DFT results

At the LDA level, HgCd4Se5 (space group No. 82) shows a volume of the conventional unit cell of 558.6 Å³ and a number of formula units Z of 2. At the GGA-PBEsol level, GeN3Br (space group P21/m) shows a volume of the conventional unit cell of 178.1 Å³ and a number of formula units Z of 2. According to r²SCAN, SrNi12B6 (space group R-3m) has a volume of the conventional unit cell (hexagonal axes) of 578.0 Å³, a number of atoms in the cell of 57 and a volume per atom of 10.14 Å³. According to PET-MAD-S 1.6 (machine-learned potential), TaNb7N8 (space group Fmm2) has a volume of the conventional unit cell of 699.6 Å³ and a number of atoms in the cell of 64. At the LDA level, In2AlBAs4 (space group Amm2) shows a volume of the conventional unit cell of 356.2 Å³ and a number of formula units Z of 2. At the GGA-PBEsol level, In2AlPAs2 (space group Pm) shows a volume of the conventional unit cell of 304.0 Å³ and a number of formula units Z of 2. According to r²SCAN, YGaV2O8 (space group I-4) has a volume of the conventional unit cell (24 atoms) of 258.9 Å³. At the HSE03 level, Mn3Pt4Cu (space group No. 123) (remark: not the ground state; doubtful: it relaxed to a cell whose proportions differ from the given one's by over 8%) shows a volume of the conventional unit cell (Z = 1) of 119.1 Å³. At the r²SCAN level, TaMoW2Co8 (space group No. 156) shows a volume of the conventional unit cell of 142.3 Å³, a number of atoms in the cell of 12 and a volume per atom of 11.85 Å³. At the SCAN level, 4H-SiC (space group No. 186) shows a volume of the conventional unit cell (Z = 4) of 82.36 Å³. According to r²SCAN, NaBe2AlO4 (space group R-3m) has a volume of the conventional unit cell (hexagonal axes, 24 atoms) of 195.6 Å³. At the HSE06+D3 level, AlInGa6Te6S2 (space group Cm) shows a volume of the conventional unit cell (32 atoms) of 937.4 Å³. At the HSE level, SrTeO3 (space group No. 14) shows a volume of the conventional unit cell (80 atoms) of 1385 Å³. According to r²SCAN, HfTa3C3Si (space group No. 160) has a volume of the conventional unit cell (hexagonal axes) of 309.3 Å³ and a number of formula units Z of 3. At the r2SCAN+rVV10 level, ZrBi2 (space group I4/mcm) shows a volume of the conventional unit cell of 315.7 Å³ and a number of atoms in the cell of 12. At the PBE+D3(BJ) level, Hf3TiS8 (space group No. 10) shows a volume of the conventional unit cell of 249.5 Å³, a number of atoms in the cell of 12 and a volume per atom of 20.79 Å³.